Q: What does r2SCAN meta-GGA give for CuLaS2 (P21/c)?
A: The unit cell volume is 332.0 Å³, the number of formula units Z is 4 and the volume per atom is 20.75 Å³.

Q: What does DFT (PBEsol) give for ilmenite magnesium metastannate?
A: The unit cell volume (hexagonal axes) is 340.3 Å³, the number of atoms in the cell is 30 and the volume per atom is 11.34 Å³.

Task: estimate the DFT (PBEsol) result for Cd2InKSe3Te (Cm).
Answer: volume of the conventional unit cell 501.5 Å³ and number of formula units Z 2

Q: What does MACE-MPA-0 (machine-learned potential) give for AlSb (F-43m)?
A: The cell volume (Z = 4) is 239.3 Å³.

Task: estimate the HSE12s result for P2Rh2Sr (P3221).
Answer: unit cell volume 271.0 Å³ and number of formula units Z 3

Q: What does r2SCAN+rVV10 give for Ta2MoAu (Fm-3m)?
A: The unit cell volume is 272.3 Å³ and the number of atoms in the cell is 16.

Q: What does r2SCAN+U give for stibivanite-2O (O5Sb2V)?
A: The cell volume V is 481.9 Å³ and the number of formula units Z is 4.

Q: What does DFT (PBEsol) give for Pb2SSnTe2 (Cm)?
A: The cell volume V (12 atoms) is 358.2 Å³ and the volume per atom is 29.85 Å³.

Q: What does Stillinger-Weber (force field) give for ordered CdTe0.25S0.75 (P-43m)?
A: The conventional cell volume is 215.7 Å³, the number of atoms in the cell is 8 and the volume per atom is 26.96 Å³.

Task: estimate the PET-OMat-S (machine-learned potential) result for CoMo2Nb3 (P4/mmm).
Answer: conventional cell volume (6 atoms) 97.27 Å³

Task: estimate the r2SCAN+rVV10 result for RbSeTl (F-43m).
Answer: volume of the unit cell (12 atoms) 460.4 Å³

Q: What does r2SCAN meta-GGA give for CTiVZn (P63mc)?
A: The unit cell volume is 101.5 Å³ and the number of atoms in the cell is 8.

Q: What does MACE-MPA-0 (machine-learned potential) give for ordered PdSi0.25Ge0.75 (Pm)?
A: The unit cell volume (8 atoms) is 127.9 Å³.

Task: estimate the BEEF-vdW result for CaRuSn (P4/nmm).
Answer: unit cell volume (Z = 2) 146.6 Å³ and volume per atom 24.43 Å³

Task: estimate the rev-vdW-DF2 result for GeMg3O8Sn4 (Pm).
Answer: volume of the conventional unit cell (16 atoms) 259.3 Å³

Q: What does DFT (PBEsol) give for Cr2MoN4Nb (Pmm2)?
A: The unit cell volume is 72.79 Å³ and the number of formula units Z is 1.

Task: estimate the r2SCAN meta-GGA result for sodium lutetium fluoride (P4/mmm).
Answer: cell volume 75.78 Å³ and number of formula units Z 1

Task: estimate the r2SCAN meta-GGA result for Hf2MgPd2RhSb3 (P3m1).
Answer: cell volume V 188.0 Å³, number of formula units Z 1 and volume per atom 20.89 Å³

Q: What does r2SCAN+rVV10 give for C13H12Cl2N2OZn (P-1)?
A: The unit cell volume is 681.4 Å³, the number of atoms in the cell is 62 and the volume per atom is 10.99 Å³.

Q: What does r2SCAN+rVV10 give for C2H12N2O16S3U2 (P1)?
A: The volume of the conventional unit cell (74 atoms) is 794.0 Å³.

Q: What does MACE-MPA-0 (machine-learned potential) give for RuAl2 (I4/mmm)?
A: The unit-cell volume (Z = 2) is 82.72 Å³ and the volume per atom is 13.79 Å³.

Q: What does DFT (PBEsol) give for NbAu2 (I4/mmm)?
A: The volume of the conventional unit cell is 101.9 Å³ and the number of formula units Z is 2.

Task: estimate the DFT (PBEsol) result for Ti3N (Cmmm).
Answer: cell volume V (8 atoms) 107.1 Å³ and volume per atom 13.39 Å³

Q: What does r2SCAN meta-GGA give for Li2Ba2ZrS5 (C2/m)?
A: The unit cell volume (20 atoms) is 469.7 Å³ and the volume per atom is 23.48 Å³.

Task: estimate the PBE+U result for Cr2Ni2O7 (C2/m).
Answer: volume of the unit cell (Z = 2) 263.8 Å³

Task: estimate the r2SCAN+rVV10 result for As2CsNa (C2221).
Answer: unit cell volume 519.4 Å³ and number of formula units Z 4

Q: What does DFT (PBEsol) give for V2ZrTiN4 (Cmmm) (remark: not the ground state; doubtful)?
A: The cell volume V is 153.2 Å³, the number of atoms in the cell is 16 and the volume per atom is 9.573 Å³.

Q: What does DFT (PBEsol) give for CoNi5 (P-62m)?
A: The conventional cell volume (Z = 1) is 62.37 Å³ and the volume per atom is 10.40 Å³.

Task: estimate the PET-OMAD-S (machine-learned potential) result for CdPb2Te3 (P-3m1).
Answer: unit cell volume (6 atoms) 186.8 Å³ and volume per atom 31.14 Å³

Q: What does SCAN+rVV10 give for AgGaZn2 (P4/mmm)?
A: The volume of the unit cell (4 atoms) is 61.01 Å³ and the volume per atom is 15.25 Å³.

Task: estimate the r2SCAN+rVV10 result for PdN6H12O4 (C2/m) (remark: doubtful: two programs disagree under rev-vdW-DF2).
Answer: cell volume (46 atoms) 392.9 Å³

Task: estimate the r2SCAN meta-GGA result for Cl6Cs2HgMn (R-3m).
Answer: volume of the unit cell (hexagonal axes) 1760 Å³ and number of atoms in the cell 60